Simulation summary

Compound	Method	Result
vertical LaOBr/antimonene heterostructure of monolayers	HSE06 with r²SCAN's spin-orbit shift	calculated bandgap of antimonene 1.47 eV; calculated bandgap of LaOBr 5.54 eV
vertical WTeS/MoTeSe heterostructure of monolayers	HSE06 with r²SCAN's spin-orbit shift	calculated bandgap of MoTeSe 1.592 eV; calculated bandgap of WTeS 1.649 eV